DFT (LDA) predicts that Au1 Ba1 Si1 [No. 187] has a cell volume V of 77.43 Å³ and a number of atoms in the cell of 3.